{"formula": "ZnY2Te", "sg": "R-3m", "xc": "r2SCAN+rVV10", "DOS(EF) (with SOC) [per eV per atom]": 0.63}
{"formula": "K2TeCl4I2", "sg": "I4/mmm", "xc": "r2SCAN", "enthalpy of formation [eV atom⁻¹]": -1.26}
{"formula": "CrMo2WC4", "sg": "Pmm2", "case": "Pmm2 chemical order, 67% hetero-pairs", "xc": "TM", "electronic DOS in a window of about ±0.4 eV centered on the Fermi energy [states/eV per atom]": 0.253}
{"formula": "iridium sesquisulfide", "sg": "R-3c", "xc": "r2SCAN+rVV10", "ρ [g/cc]": 9.83, "cohesive energy [eV atom⁻¹]": 5.39, "measured": "Ir2S3 (Pbcn): cohesive energy = 5.06 eV per atom; Ir2S3 (orthorhombic, Pbcn): density = 10.2 g/cm³ (298 K)"}
{"formula": "SnAuCu", "sg": "I4/mmm", "xc": "r2SCAN", "modulus of elasticity in shear [GPa]": 34.2, "modulus of elasticity [GPa]": 92.4, "Poisson coefficient": 0.35, "ρ [g/cc]": 11.6, "modulus of hydrostatic compression [GPa]": 103, "universal anisotropy factor AU": 0.06}
{"formula": "PtAgCl6", "sg": "C2/c", "xc": "r2SCAN+rVV10", "overall nucleus-to-nucleus thickness of the 2D sheet [Å]": 2.96, "interlayer spacing in the crystal [Å]": 5.56, "distance of closest approach between atoms of different layers [Å]": 3.37}
{"formula": "CaSr8P6", "sg": "R-3", "xc": "HSE06", "calculated direct gap Eg^dir [eV]": 1.70, "calculated Eg (with SOC) [eV]": 1.23}
{"formula": "corundum (aluminium oxide)", "case": "Ge–C defect pair (Ge_Al–C_Al)", "xc": "PBE0", "binding energy ((C_Al-Ge_Al)^+2 formed from C_Al^+1 + Ge_Al^+1, energy released on pairing) [eV]": 0.47, "binding energy ((C_Al-Ge_Al)^+1 formed from C_Al^0 + Ge_Al^+1, energy released on pairing) [eV]": 0.80, "binding energy ((C_Al-Ge_Al)^0 formed from C_Al^-1 + Ge_Al^+1, energy released on pairing) [eV]": 1.09}